Computed values

## GdIr2B2 in Fddd, 155Gd Mössbauer spectrum
r²SCAN results
isomer shift against a source in SmPd3 (Gd): 0.50 mm/s
quadrupole coupling (Gd): 7.70 mm/s
field gradient Vzz (Gd): 17.5 ×10²¹ V/m²
field gradient's asymmetry (Gd): 0.08

## monoclinic Na9GdGe4S12 in #5, 155Gd Mössbauer spectrum
r²SCAN results
isomer shift against a source in SmPd3 (Gd): 0.49 mm/s
quadrupole coupling (Gd): -2.48 mm/s
field gradient Vzz (Gd): -5.64 ×10²¹ V/m²
field gradient's asymmetry (Gd): 0.74

## Rb3GdF6 in C2, 155Gd Mössbauer spectrum
r²SCAN results
isomer shift against a source in SmPd3 (Gd): 0.55 mm/s
quadrupole coupling (Gd): -1.67 mm/s
field gradient Vzz (Gd): -3.80 ×10²¹ V/m²
field gradient's asymmetry (Gd): 0.30

## orthorhombic gadolinium neptunium selenide GdNpSe4 in #44, 155Gd Mössbauer spectrum
r²SCAN+rVV10 results
isomer shift against a source in SmPd3 (Gd): 0.58 mm/s